Simulation summary

LaPtO₃ (C2/m) | DFT (r2SCAN) | B_0 165 GPa
Heusler Mn₂VAl (Fm3̄m) | optB86b-vdW | net spin moment 0.50 Bohr magnetons per atom [measured: saturation moment per atom = 0.455 μB (L2_1)]